DFT results

Q: What does PBEsol give for tetragonal Li2Ag2OI2 (space group I4/mmm)?
A: The unit cell volume (Z = 2) is 288.6 Å³.

Task: estimate the PBEsol+U result for tetragonal SnFCl (space group P4/nmm).
Answer: unit cell volume 113.0 Å³ and number of formula units Z 2

Q: What does r2SCAN give for rhombohedral WHf6O6N6 (space group R-3)?
A: The unit cell volume (hexagonal axes, 57 atoms) is 661.8 Å³.

Task: estimate the PET-MAD-S 1.6 (machine-learned potential) result for ScSbSeTe2 (space group Imm2).
Answer: unit cell volume 578.8 Å³, number of formula units Z 4 and volume per atom 28.94 Å³

Q: What does PBEsol give for ScFeBC (space group P4mm)?
A: The unit cell volume (Z = 2) is 84.47 Å³.

Task: estimate the PBEsol result for tetragonal InAuCa2 (space group P4/mmm).
Answer: unit cell volume (4 atoms) 100.3 Å³

Q: What does SevenNet-l3i5+D3(BJ) (machine-learned potential) give for trigonal Al4TeSeS2 (space group P3m1)?
A: The unit cell volume is 198.3 Å³, the number of formula units Z is 1 and the volume per atom is 24.79 Å³.

Task: estimate the PET-OMat-S (machine-learned potential) result for orthorhombic Al3Cu2CoZrSc2 (space group Amm2).
Answer: unit cell volume (Z = 2) 296.5 Å³ and volume per atom 16.47 Å³